Computed values

formula  symmetry  system  theory  result
Si  Ia-3  +1.5% biaxial strain in the (110) plane, other dimensions held  SCC-DFTB (tight binding)  ΔE vs. the undeformed cell 5.961 meV/atom; half-trace of the in-plane stress tensor (compression negative) 3.349 GPa
51R-carborundum  R3m, rhombohedral  uniaxially strained by +3.6% along [0001], zero transverse strain  Tersoff (force field)  ΔE vs. the undeformed cell 21.81 meV/atom; axial stress under uniaxial loading (tensile positive) 18.68 GPa